Crystal, Symmetry, Theory, States at Fermi level with spin-orbit coupling [per eV per atom]
Sn₁₃Ir₄Ca₃, Pm-3n, r2SCAN, 0.49